Computed values

[r2SCAN with spin–orbit coupling] Ba2Sr(PO4)2 in R-3m, holes: thermopower S with 1e+18 carriers/cm³ at room temperature = 683 μV K⁻¹, thermopower S with 1e+19 carriers/cm³ at room temperature = 486 μV K⁻¹, thermopower S with 1e+20 carriers/cm³ at room temperature = 293 μV K⁻¹, thermopower S with 1e+21 carriers/cm³ at room temperature = 126 μV K⁻¹
[r²SCAN] Ti4Pt4Pb3Si in Pmm2: m_e* = 1.53 mₑ
[r2SCAN with spin–orbit coupling] CsKCdCl4 in #11: valence-band spin splitting = 0.00 meV, valence-band spin-splitting coefficient α = 0.00 eV Å, energy separation of the spin-split conduction bands = 0.00 meV, spin-splitting coefficient α_CB = 0.00 eV Å
[r²SCAN] Ga2Al6As5Sb3 in #8, neutral Sb on the As site (site 4 of 5), 48-site supercell: average outward displacement of the defect's nearest neighbors = 0.141 Å, maximum host-atom displacement = 0.149 Å
[r²SCAN] NbVCP in #186: average Bader charge of Nb = 1.54 e, average Bader charge of V = 1.40 e, average Bader charge of C = -1.78 e, average Bader charge of P = -1.16 e
[r²SCAN] BaVN3 in P21/m: formation enthalpy = -1.03 eV per atom
[r²SCAN] SrPtAuSn2 in #129: calculated band gap E_g = 0.00 eV
[r2SCAN+DMFT at 600 K with a fixed double counting, paramagnetic, with an assumed rate for phonons] Mn2GeN3 in #36, double counting: fixed, bands: r2scan, kelvin: 600: electrical resistivity at 600 K from dynamical mean-field theory = 401 μΩ·cm, paramagnetic DMFT Seebeck coefficient at 600 K = 18 μV K⁻¹
[PBEsol+DMFT] W2CoNi in #139: largest long-lived d-shell local moment in the paramagnetic state = 0.380 Bohr magnetons, max. instantaneous d moment = 1.493 Bohr magnetons, mass enhancement factor = 1.447
[r2SCAN with HSE06 band edges] olivine-type Ca2GeO4, O monovacancy, 8d site (0.16, 0.54, 0.28), growth conditions most favorable to the defect (remark: further charges may be stable): formation energy for E_F in the middle of the band gap = 0.99 eV
[r2SCAN+rVV10] Rb2CuCl3F in Amm2: hole effective mass along b = 2.2 mₑ, m_h* along c = 11 mₑ
[DD-RSH-CAM] wurtzite AlN in P63mc, Pt substituting for Al, 1 in 36: calculated ε(lowest unoccupied) − ε(highest occupied) = 3.264 eV, total spin magnetic moment of the cell = 3 Bohr magnetons, maximum atom-resolved spin moment = 1.499 Bohr magnetons